Calculated properties

compound & symmetry & functional & calculated band gap [eV] \\
\hline
Ca6Ag3N & P21/c & r²SCAN & 0.0 \\